Computed values

Ca2Mn3O8 in C2/m by r2SCAN+rVV10 -> unit cell volume (26 atoms) 295.1 Å³, volume per atom 11.35 Å³
TiNb₃Se₆ in P6₃22 by r2SCAN+rVV10 -> unit cell volume 409.4 Å³, number of formula units Z 2
CaCdAsI in Pmm2 by DFT-PBE -> unit cell volume 159.3 Å³, number of formula units Z 1
Gd₂Cu₉Fe₃Sb₇ in P6̄ by PBE+U -> unit cell volume 380.1 Å³, number of atoms in the cell 21, volume per atom 18.10 Å³
U₃Si₂ (triuranium disilicide) in P4/mbm by DFT-r2SCAN -> unit cell volume (Z = 2) 218.9 Å³, volume per atom 21.89 Å³
hemimorphite (Zn₄Si₂O₇(OH)₂·H₂O) by r2SCANh -> unit cell volume 457.2 Å³, number of formula units Z 2
TiGeO₄ in Cmmm by DFT-PBEsol -> unit cell volume 118.6 Å³, number of atoms in the cell 12
AlHf₆TiN₁₀ in Cm by DFT-r2SCAN -> unit cell volume 423.4 Å³, number of atoms in the cell 36
Bi2O3 in Iba2 by r2SCAN+rVV10 -> unit cell volume 339.8 Å³, number of atoms in the cell 20
Ta₇NbPb in Imm2 by SevenNet-0 (machine-learned potential) -> unit cell volume (Z = 2) 337.0 Å³
Ti₂MoSi₆ in C222 by DFT-r2SCAN -> unit cell volume (18 atoms) 246.8 Å³
Rb₄Cu₃AuO₈ in Cm by DFT-r2SCAN -> unit cell volume 644.2 Å³, number of atoms in the cell 32
Be₂Si₂Bi₃Sb in C2 by DFT-PBEsol -> unit cell volume (Z = 2) 417.5 Å³
Cu₃NiAl₈ in Pm3̄m by PET-OMat-S (machine-learned potential) -> unit cell volume (12 atoms) 190.2 Å³, volume per atom 15.85 Å³
SrIn₂P₂ in R3̄m by DFT (LDA) -> unit cell volume (hexagonal axes) 373.2 Å³, number of formula units Z 3
SrGeSeS in P21 by r2SCAN+rVV10 -> unit cell volume (16 atoms) 394.1 Å³, volume per atom 24.63 Å³
AlNbO₄ (aluminium niobate) in P2/c by DFT-r2SCAN -> unit cell volume 120.4 Å³, number of formula units Z 2
SnGe₁₃ in I4̄m2 by PET-OMat-S (machine-learned potential) -> unit cell volume 695.3 Å³, number of formula units Z 2
orthorhombic europium trifluoride by r2SCAN0 -> unit cell volume 201.4 Å³, number of formula units Z 4
Sc2NiRu2Si in Cmcm by DFT-PBEsol -> unit cell volume (Z = 4) 354.2 Å³, volume per atom 14.76 Å³
AcLuTe₃ in Cmcm by DFT-PBEsol -> unit cell volume (Z = 4) 658.6 Å³, volume per atom 32.93 Å³
Hf₂TiN₃ in C2/m by DFT-PBEsol -> unit cell volume 257.9 Å³, number of atoms in the cell 24
Li₂BaP₂ in Fmmm by r2SCAN-L -> unit cell volume (Z = 4) 393.3 Å³
Ni₂Cu₂Al₃ in I4mm by PET-OMat-S (machine-learned potential) -> unit cell volume 173.1 Å³, number of formula units Z 2
Na₂InAsI₆ in R3 by DFT-HSE06 -> unit cell volume (hexagonal axes, Z = 3) 1194 Å³
Al4PAs3 in Amm2 by DFT-PBE -> unit cell volume (16 atoms) 364.9 Å³
Bi₃GaSe₆ in R3m by rVV10 -> unit cell volume (hexagonal axes, 30 atoms) 842.1 Å³
Ba₂IrAl₂ in R3̄m by DFT-r2SCAN -> unit cell volume (hexagonal axes) 479.5 Å³, number of atoms in the cell 15, volume per atom 31.97 Å³
Nb₄NiPt in P4mm by vdW-DF3-opt2 -> unit cell volume 97.27 Å³, number of formula units Z 1, volume per atom 16.21 Å³
ScZr₂Si in I4̄m2 by DFT-PBEsol -> unit cell volume (8 atoms) 154.1 Å³
Ba₂PtF₆ in I4/mmm by DFT-PBEsol -> unit cell volume 285.9 Å³, number of atoms in the cell 18, volume per atom 15.88 Å³
Ti₂MnZnGa₄ in P4/mmm by DFT-PBEsol -> unit cell volume 113.9 Å³, number of atoms in the cell 8, volume per atom 14.24 Å³